Pd6Ag3Sb [#11]
functional: DFT (r2SCAN)
average Bader charge of Pd: -0.17 e
average Bader charge of Ag: 0.11 e
average Bader charge of Sb: 0.70 e

cristobalite-like GeSe2 [I-42d], at 300 K
functional: r2SCAN+rVV10
phonon frequency below which 50% of the heat is carried: 40 1/cm
phonon frequency below which 90% of the heat is carried: 99 1/cm